Calculated properties

Formula & Space group & Theory & Direct-transition absorption onset at α = 1 × 10⁴ cm⁻¹ [eV] & Calculated absorption edge offset above Eg [eV] & Direct-transition absorption onset at α = 10 × 10⁴ cm⁻¹ [eV] & α_direct at λ = 589 nm [per μm] & η_max of an ideal 0.5 μm thick solar cell (direct transitions only) [%] \\
\hline
Rb₆BrCl₅ & No. 12 & r²SCAN+rVV10 shifted to the HSE06 gap & 6.06 & 0.03 & 6.95 & 0.00 & 0.0 \\
AgH₃F₄ & No. 167 & r²SCAN shifted to the HSE06 gap & 5.78 & 1.03 & 8.87 & 0.00 & 0.0 \\
V₂Sb(PO₄)₃ & No. 15 & r²SCAN+U shifted to the HSE06 gap & 3.26 & 0.13 & 4.20 & 0.00 & 1.5 \\
C₁₃H₁₈BrNO₂S & No. 2 & r²SCAN+rVV10 shifted to the HSE06 gap & 5.05 & 0.06 & 5.05 & 0.00 & 0.0 \\
SiH & P-3m1 & r²SCAN+rVV10 shifted to the HSE06 gap & 2.92 & 0.18 & 3.29 & 0.00 & 5.1 \\
C₁₆H₁₀Br₁₂ & No. 2 & r²SCAN+rVV10 shifted to the HSE06 gap & 3.34 & 0.00 & 3.38 & 0.00 & 2.0 \\
AgFeSi₂O₆ & No. 15 & r²SCAN+U shifted to the HSE06 gap & 3.35 & 0.03 & 3.47 & 0.00 & 1.9 \\
Sr₃ZnCoO₆ & No. 15 & r²SCAN+U shifted to the HSE06 gap & 3.06 & 0.19 & 3.52 & 0.00 & 3.8 \\
Sr₂ZnMnO₂S₂ & No. 156 & r²SCAN shifted to the HSE06 gap & 3.65 & 0.39 & 3.96 & 0.00 & 1.0 \\
ThZrF8 & P21/c & r²SCAN shifted to the HSE06 gap & 8.45 & 0.20 & 8.86 & 0.00 & 0.0 \\
Sc3GaO6 & Cmc21 & r²SCAN shifted to the HSE06 gap & 6.09 & 0.25 & 6.21 & 0.00 & 0.0 \\
CsRbTl₂Br₈ & No. 82 & r²SCAN+rVV10 shifted to the HSE06 gap & 3.00 & 0.03 & 3.34 & 0.00 & 4.5 \\
Tl2InSbCl6 & R3 & r²SCAN+rVV10 shifted to the HSE06 gap & 3.08 & 0.27 & 3.10 & 0.00 & 3.3 \\
LaMo₂O₇F & No. 13 & r²SCAN shifted to the HSE06 gap & 4.79 & 0.17 & 4.95 & 0.00 & 0.0 \\
Eu(BF₄)Cl & No. 31 & r²SCAN shifted to the HSE06 gap & 4.90 & 0.08 & 5.21 & 0.00 & 0.0 \\
KLi₂VCl₆ & No. 148 & r²SCAN+U+rVV10 shifted to the HSE06 gap & 3.13 & 0.16 & 5.73 & 0.00 & 1.2 \\